Computed values

Q: What does PBEsol give for Ni3In2Bi [P-6m2, #187]?
A: The lowest ω_opt(Γ) (< 0 if imaginary) is 81.98 cm⁻¹.

Task: estimate the HSE06 result for Cs4SiGeS6 [Cm].
Answer: lowest ω_opt(Γ) (< 0 if imaginary) 30.20 cm⁻¹